compound & space group & method & result \\
\hline
TiTa₂NbC₄ (titanium tantalum niobium carbide) & R3m & PBEsol & conventional cell volume (hexagonal axes) 257.5 Å³; number of atoms in the cell 24 \\
Mn4 P1 Si3 & R3 & r2SCAN & volume of the unit cell (hexagonal axes, Z = 3) 278.4 Å³ \\
Ca₂PtPuO₆ (calcium platinum plutonium oxide) & C2/m & r2SCAN+U & unit cell volume (20 atoms) 282.4 Å³; volume per atom 14.12 Å³ \\
As4 B1 Cd1 Zn2 & I4̄2m & r2SCAN+rVV10 & unit cell volume 328.3 Å³; number of atoms in the cell 16 \\
Rb₃KSe₂ (rubidium potassium selenide) & P4̄m2 & PET-MAD-S 1.6 (machine-learned potential) & unit cell volume 251.2 Å³; number of formula units Z 1; volume per atom 41.87 Å³ \\
Sc₄Ni₃Al₄Si₄ (scandium nickel aluminum silicide) & I4/mmm & PBE & unit cell volume (Z = 2) 486.9 Å³ \\
Ge1 Hf1 O8 Ti2 & Imm2 & PBEsol & conventional cell volume (Z = 2) 255.5 Å³; volume per atom 10.64 Å³ \\
K5NaCe2(SO4)6 & C2/m & r2SCAN+U & conventional cell volume (76 atoms) 1088 Å³; volume per atom 14.32 Å³ \\
Nb3Ru2Mo3 & Immm & PBEsol & unit cell volume (Z = 2) 250.3 Å³ \\
TaW3Mo4 & Pmmm & HSE06 & unit-cell volume (8 atoms) 126.7 Å³ \\
YGa4N5 & C2/m & r2SCAN & cell volume V (Z = 2) 211.3 Å³; volume per atom 10.56 Å³ \\
S1 Te1 Ti1 & P3m1 & r2SCAN+D4 & conventional cell volume (6 atoms) 145.3 Å³ \\
Y-Ni-Ga compound YNi₂Ga & P6₃/mmc & PBEsol & unit-cell volume (8 atoms) 126.8 Å³; volume per atom 15.86 Å³ \\
orthorhombic RhSi & - & r2SCAN & volume of the unit cell 109.2 Å³; number of formula units Z 4; volume per atom 13.65 Å³ \\
Ca4SiGeO8 & F222 & rigid-ion Morse (force field) & unit-cell volume 777.0 Å³; number of formula units Z 4; volume per atom 13.87 Å³ \\
Cu2O & Pn-3m & PBEsol & cell volume (6 atoms) 75.29 Å³ \\
LaTi₂AlC (lanthanum titanium aluminum carbide) & P4/mmm & r2SCAN & volume of the conventional unit cell (Z = 1) 95.00 Å³ \\
Al1 Ga3 N3 Sb1 & Pmm2 & LDA & cell volume 121.2 Å³; number of formula units Z 1 \\
Sr₃Al₂O₆ (strontium aluminum oxide) & I4/mmm & r2SCAN+rVV10 & volume of the unit cell 281.1 Å³; number of formula units Z 2 \\
AuCrSnTe₅ (gold chromium tin telluride) & Pm & r2SCAN+rVV10 & unit-cell volume 463.4 Å³; number of atoms in the cell 16 \\
Ba2CuGa2 & C2/m & r2SCAN & unit cell volume 562.0 Å³; number of atoms in the cell 20; volume per atom 28.10 Å³ \\
Hf-Co-Cu compound HfCoCu & Cmcm & r2SCAN & volume of the unit cell 169.7 Å³; number of formula units Z 4 \\
Ta-Ti-Cu compound Ta₂Ti₂Cu₃ & P3m1 & HISS & unit cell volume (7 atoms) 104.2 Å³; volume per atom 14.88 Å³ \\
Bi1 P1 Se2 Y4 & P2/m & r2SCAN+rVV10 & cell volume V 202.6 Å³; number of atoms in the cell 8 \\